Calculated properties

SrAgIn2 [Cmcm, #63] was studied in r2SCAN, where its mean Sr Bader volume equals 20.3 Å3, its mean Ag Bader volume equals 25.6 Å3 and its mean In Bader volume equals 29.1 Å3.
PdCuAu2 [P4/mmm, #123] was studied in r2SCAN, where its absorption cross section per unit volume of a small sphere in water from 400 to 700 nm equals 20 μm²/μm³ and its absorption cross section per unit volume of a small sphere in water from 700 to 1350 nm equals 5.7 μm²/μm³.
BaAu3Si [P4/nmm, #129] was studied in r2SCAN, where its elastic shear modulus equals 24.8 GPa, its Young's modulus equals 67.4 GPa, its Poisson's ratio ν equals 0.36, its crystallographic density Dx equals 11 g/cc, its bulk modulus −V(∂P/∂V) equals 77.6 GPa and its elastic anisotropy index Aᵁ equals 1.0.
Within MACE-MPA-0 (machine-learned potential), the (10-10) facet of ScAg2InO4 [P-3m1, #164] (film thickness 14.0 Å) is found to have a surface energy σ of 0.7 J m⁻².
Within BLYP, Cs3PS3 [R3m] (+1.5% uniaxial strain along [1-100], other dimensions held) (remark: doubtful: it relaxed to a cell whose proportions differ from the given one's by over 8%) is found to have a calculated direct band gap of 2.571 eV.
KCu2H3 [Cmcm, #63] was studied in r2SCAN, where its convex hull distance ΔE_hull equals 44 meV atom⁻¹, its energy of cohesion equals 2.70 eV per atom and its crystallographic density Dx equals 3.24 g/cc.
Within HSE06, LaPdPb2Si [I4mm] is found to have a calculated energy band gap of 0.0 eV.
Hf2TlC MAX phase was studied in r²SCAN+SOC (remark: The undoped crystal's own electrons and holes change the coefficient by 10 μV/K or more up to 10²¹ per cm³ at 300 K, up to 10²¹ at 600 K and up to 10²¹ at 900 K, and the second set's often at heavier doping and lower temperature too. Those values hang on the overlap, and on giving electrons and holes the same relaxation time. r2SCAN can close a real gap. HSE06 gives these bands no gap), where its undoped conductivity σ along lattice vector a divided by scattering time τ at 300 K equals 470 ×10¹⁸ per Ω m s, its undoped conductivity σ along lattice vector a divided by scattering time τ at 600 K equals 470 ×10¹⁸ per Ω m s, its undoped conductivity σ along lattice vector a divided by scattering time τ at 900 K equals 480 ×10¹⁸ per Ω m s, its σcc/τ at zero doping and T = 300 K equals 54 ×10¹⁸ per Ω m s, its σcc/τ at zero doping and T = 600 K equals 56 ×10¹⁸ per Ω m s and its σcc/τ at zero doping and T = 900 K equals 58 ×10¹⁸ per Ω m s.
MgGeAs2 (100)/AlGaAs2 (001) [zincblende (100)], fit 3 was studied in HSE06 (remark: not checked against measurements), where its valence-band edge of MgGeAs2 above that of AlGaAs2 equals -0.08 eV and its conduction-band edge of MgGeAs2 above that of AlGaAs2 equals -0.32 eV.
Within r2SCAN, Ba2PdPtIn4 [Amm2] is found to have a plasma frequency ωp of 3.63 eV, a √⟨v_F²⟩ of 5.79 ×10⁵ m/s, a product of resistivity and mean free path of 22.9 ×10⁻¹⁶ Ω m², a smallest intraband plasma frequency of 3.54 eV, a max. plasma freq. of 3.69 eV and a ρλ product along the best axis of 22.4 ×10⁻¹⁶ Ω m².
Mg3Cd2ZnTe6 [P-4m2] was studied in PBEsol, where its bulk modulus K equals 40 GPa.
Rb2NaAlO3 [C2/m, #12] was studied in r2SCAN, where its me* at 19° from the (100) plane normal equals 0.40 m_e, its electron effective mass along b equals 0.42 m_e and its effective electron mass at 19° to the c direction equals 0.43 m_e.
Within r2SCAN, Ni3CuGe2 [Imma, #74] is found to have a spectral width of the hyperbolic regime of 0.00 eV and an avg. Im ε_inter for λ from 800 to 2500 nm of 26.
Within HSE06+SOC, hole transport in SbP3O9 [Cc, #9] (remark: The holes are so heavy that they may hop rather than move in bands, which the calculation assumes) is found to have a maximum PF/τ at 300 K of 5.6 ×10¹⁰ W/(m K² s), a maximum PF/τ at 600 K of 5.0 ×10¹⁰ W/(m K² s) and a maximum PF/τ at 900 K of 4.0 ×10¹⁰ W/(m K² s).
Within r²SCAN+SOC, hole transport in potassium pentavanadate [P31m, #157] is found to have a S (300 K, doping 1e+18 cm⁻³) of 767 μV K⁻¹, a S (300 K, doping 1e+19 cm⁻³) of 568 μV K⁻¹, a S (300 K, doping 1e+20 cm⁻³) of 370 μV K⁻¹ and a S (300 K, doping 1e+21 cm⁻³) of 170 μV K⁻¹.
Within r²SCAN with HSE06 band edges, YSb on AlSb(110) (remark: this method failed a lab check: a barrier's change between two contacts on one III–V crystal; this method failed a lab check: a barrier's change between two nitrides or other such compounds on Si or Ge) is found to have an electron Schottky barrier of 1.10 eV and a hole Schottky barrier of 0.473 eV.